We ran r²SCAN with HSE06 band edges on F substituting for S in trisodium trithioarsenite (space group P2₁3) and found that its (0/+) thermodynamic transition level above the valence band edge is 1.40 eV, its (0/+) thermodynamic transition level below the conduction band edge is 2.04 eV, its (-/0) thermodynamic transition level above the valence band edge is 2.30 eV and its (-/0) thermodynamic transition level below the conduction band edge is 1.13 eV. When WICl₃ (space group C2/c) is calculated with r²SCAN+U+rVV10 shifted to the HSE06 gap, the theoretical optical absorption onset relative to Eg is 0.38 eV, the absorption threshold for vertical transitions at α = 10 μm⁻¹ is 1.95 eV, the absorption coefficient at 589 nm from direct transitions is 4.1 per μm and the ideal solar cell efficiency for a 0.5 μm thick absorber with direct absorption only is 20.9 %. When YCo₂SiB (space group I4mm) is calculated with r²SCAN, the volume is 13 Å³ per atom. We ran r²SCAN on Li₃CuS₈ (space group C2/m) and found that its E_form is -0.6 eV per atom.